r2SCAN meta-GGA gives Ca₁₃Au₇ (R3̄, no. 148) a cell volume V (hexagonal axes) of 2012 Å³ and a number of formula units Z of 3. r2SCAN meta-GGA predicts that Zr3Ru2Pt (P4/mmm) has a unit cell volume of 106.6 Å³, a number of atoms in the cell of 6 and a volume per atom of 17.76 Å³. r2SCAN meta-GGA gives Ba₂Sc₂O₅ (Ima2, no. 46) a cell volume V (36 atoms) of 587.2 Å³ and a volume per atom of 16.31 Å³. PBEsol+D3 predicts that KLiZnTe₂ (I4̄m2, no. 119) has a cell volume V of 267.7 Å³ and a number of atoms in the cell of 10. rev-vdW-DF2 predicts that Zr₂SSe₃ (Cm, no. 8) has a unit cell volume (12 atoms) of 294.4 Å³ and a volume per atom of 24.54 Å³. DFT (PBE) predicts that tin(IV) oxide (P6₄22, no. 181) has a unit cell volume (Z = 3) of 209.4 Å³. GFN1-xTB (tight binding) gives InAl₂P₃ (Imm2, no. 44) a unit cell volume of 275.6 Å³ and a number of atoms in the cell of 12. DFT (PBEsol) predicts that Au₆In₂Ag (C2/m, no. 12) has a unit cell volume (18 atoms) of 323.9 Å³ and a volume per atom of 17.99 Å³.